K3Tb(PO4)2 (P2_1/m, #11) by r²SCAN -> electrons per atom (filled shells, O 2p) 5.1, band centre from the valence band top (filled shells, O 2p) -2.41 eV
intermetallic La3Sn (Pm-3m, #221) by r²SCAN -> electrons per atom (filled shells, Sn 5p) 2.9, band centre from the Fermi level (filled shells, Sn 5p) -1.86 eV
americium tantalum nitride (AmTaN3) (Pnma, #62) by r²SCAN -> electrons per atom (filled shells, N 2p) 4.0, band centre from the Fermi level (filled shells, N 2p) -2.90 eV
NbCrGa (Amm2) by r²SCAN -> electrons per atom (filled shells, Nb 4d) 4.2, band centre from the Fermi level (filled shells, Nb 4d) -1.89 eV, electrons per atom (filled shells, Cr 3d) 5.0, band centre from the Fermi level (filled shells, Cr 3d) -2.05 eV, electrons per atom (filled shells, Ga 4s) 1.0, band centre from the Fermi level (filled shells, Ga 4s) -7.42 eV